antifluorite Rb2Se (Fm-3m) was studied in PBE, where its unit cell volume (Z = 4) equals 535.5 Å³ and its volume per atom equals 44.63 Å³.
ZrTeFI (P1) was studied in rVV10, where its conventional cell volume (16 atoms) equals 412.4 Å³.
Within PBE, NbTa₂C₃ (niobium tantalum carbide) (P3̄m1) is found to have a unit cell volume of 66.70 Å³, a number of atoms in the cell of 6 and a volume per atom of 11.12 Å³.
Ta₃Nb₂Ge (tantalum niobium germanide) (Cmmm) was studied in PET-OMat-S (machine-learned potential), where its volume of the conventional unit cell equals 212.8 Å³ and its number of formula units Z equals 2.
Within PBEsol, B2 CuSc (Pm3̄m) is found to have a conventional cell volume (2 atoms) of 33.04 Å³.
Within r2SCAN, LiIrSe₂ (lithium iridium selenide) (P3̄m1) is found to have a volume of the conventional unit cell of 72.43 Å³, a number of atoms in the cell of 4 and a volume per atom of 18.11 Å³.
intermetallic PuZn₂ (Fd3̄m) was studied in PBEsol, where its unit-cell volume (Z = 8) equals 427.0 Å³.
Within PBEsol, RuGe₂ (ruthenium germanide) (Cmce) is found to have a cell volume of 383.6 Å³ and a number of atoms in the cell of 24.